Calculated properties

MgInN (P4/nmm) / r2SCAN+rVV10 / crystal density: 4.74 g/cm^3 / cohesive energy per atom: 3.61 eV per atom / density of states at the Fermi energy: 0.124 per eV per atom
Nb$_{2}$Ta (I4/mmm, #139) / PBEsol with the coupling to phonons / electronic specific heat coefficient γ: 19.73 mJ/(mol K²)
BeF$_{6}$Ti (Fm$\bar{3}$m, #225) / r2SCAN / ε$_{∞}$: 2.46 / frequency of the softest optical mode at the Brillouin-zone center: -57 cm-1 / wavenumber of the highest vibrational mode at the Brillouin zone center with TO–LO splitting: 750 cm-1
Br$_{3}$LaO (Cmc2$_{1}$, #36) / an independent-particle absorption spectrum (r2SCAN+rVV10, shifted to HSE06's gap) / birefringence at 589 nm: 0.713 / n(589 nm): 2.16 / calculated offset of the absorption edge above E$_{g}$: 0.70 eV
AlBW MAB phase / LDA / average volume per atom: 11.3 A^3/atom
CdCrInS$_{4}$ (Imma, #74) / r2SCAN / magnetic moment: 0.00 μ_B/atom
Chevrel phase HoMo$_{6}$S$_{8}$ / r2SCAN+rVV10 / crystal density: 6.19 g/cm^3 / energy relative to competing phases: -24 meV atom⁻¹ / density of states at the Fermi energy: 0.36 per eV per atom
Br$_{3}$Cl$_{2}$O$_{4}$Y (P$\bar{1}$, #2) / r2SCAN+rVV10 / average volume per atom: 20.2 A^3/atom
Al$_{2}$S$_{5}$Zn$_{2}$ (R$\bar{3}$m, #166) / r2SCAN+rVV10 / average volume per atom: 19.1 A^3/atom
CN$_{2}$Zn (I$\bar{4}$2d, #122) / HSE06 / calculated minimum direct band gap: 5.34 eV
Al$_{3}$P$_{2}$Sb (Imm2, #44) / HSE06@PBE / calculated E$_{g}$^dir: 1.301 eV
InIrLi$_{2}$ (F$\bar{4}$3m, #216) / r2SCAN / crystal density: 8.68 g/cm^3 / cohesive energy per atom: 3.49 eV per atom / density of states at the Fermi energy: 0.29 per eV per atom